monoclinic CsRbIn2O2 (space group Cm) was studied in DFT-HSE06, where its shortest interatomic distance d_min equals 2.189 Å.